Hf2CO2 (space group R-3m, rhombohedral) (compare: mixture) was studied in BEEF-vdW, where its BEEF-vdW formation energy equals -2.274 eV per atom, its standard deviation σ_BEEF of the formation energy E_f equals 0.206 eV per atom, its ensemble error estimate for the energy with respect to the mixture of competing phases equals 51 meV/atom and its fraction of the ensemble in which it is lower in energy than the mixture of competing phases equals 0.0 %.

Within BEEF-vdW, BaSrNH (space group P3m1, trigonal) (compare: mixture) is found to have a BEEF-vdW formation energy of -0.567 eV per atom, a standard deviation σ_BEEF of the formation energy E_f of 0.216 eV per atom, an ensemble error estimate for the energy with respect to the mixture of competing phases of 6 meV/atom and a fraction of the ensemble in which it is lower in energy than the mixture of competing phases of 0.0 %.

LiRh2Al (space group Fm-3m) (compare: mixture) was studied in BEEF-vdW, where its BEEF-vdW formation energy equals -0.675 eV per atom, its standard deviation σ_BEEF of the formation energy E_f equals 0.119 eV per atom, its ensemble error estimate for the energy with respect to the mixture of competing phases equals 27 meV/atom and its fraction of the ensemble in which it is lower in energy than the mixture of competing phases equals 30 %.

Within BEEF-vdW, NiZrSe2 (space group P3m1, trigonal) (compare: mixture) is found to have a BEEF-vdW formation energy of -0.917 eV per atom, a standard deviation σ_BEEF of the formation energy E_f of 0.110 eV per atom, an ensemble error estimate for the energy with respect to the mixture of competing phases of 58 meV/atom and a fraction of the ensemble in which it is lower in energy than the mixture of competing phases of 7 %.